Pb3Se2Te (space group P-3m1, trigonal) / DFT (PBEsol) / unit-cell volume (6 atoms) 179.9 Å³
B2 MgSc / DFT (PBEsol) / unit-cell volume 45.23 Å³ / number of atoms in the cell 2 / volume per atom 22.61 Å³
SnIn2Cu4Ca (space group R-3m, rhombohedral) / HSE06 hybrid DFT / unit-cell volume (hexagonal axes) 478.1 Å³ / number of atoms in the cell 24 / volume per atom 19.92 Å³
SrBaS2O8 (space group R-3, rhombohedral) / MACE-MPA-0+D3(BJ) (machine-learned potential) / unit-cell volume (hexagonal axes) 531.1 Å³ / number of formula units Z 3 / volume per atom 14.75 Å³
BiCaS2Br (space group C2/m, monoclinic) / optB88-vdW / unit-cell volume 557.2 Å³ / number of formula units Z 4
ZrTaC (space group P21/m) / HSE06 hybrid DFT / unit-cell volume (6 atoms) 91.35 Å³
Sr2C3ON4(CO3) (space group P1) / r2SCAN+rVV10 / unit-cell volume (14 atoms) 169.0 Å³ / volume per atom 12.07 Å³
RbCu4P2 (space group R-3m) / r2SCAN meta-GGA / unit-cell volume (hexagonal axes, Z = 3) 361.8 Å³ / volume per atom 17.23 Å³
Rb2WCl6 (space group I4/mmm) / r2SCAN+U+rVV10 / unit-cell volume 489.2 Å³ / number of formula units Z 2
Sn3CuSr2 (space group Cm, monoclinic) / HSE06 hybrid DFT / unit-cell volume 334.2 Å³ / number of atoms in the cell 12 / volume per atom 27.85 Å³
GaIn2Pt5 (space group Pbam, orthorhombic) / r2SCAN meta-GGA / unit-cell volume 260.1 Å³ / number of atoms in the cell 16
NaHClF (space group Pmn2_1, orthorhombic) / AM05 / unit-cell volume (Z = 2) 134.8 Å³